DFT results

| formula | space group | case | theory | result |
|---|---|---|---|---|
| Er5Tl3 | I4/mcm | (310) surface | r2SCAN+rVV10 | work function 3.66 eV |
| La<sub>6</sub>CoTe<sub>2</sub> | P-62m, no. 189 | - | r2SCAN+rVV10 | nearest neighbours (La–Co) 2.87 Å; nearest neighbours (La–Te) 3.32 Å |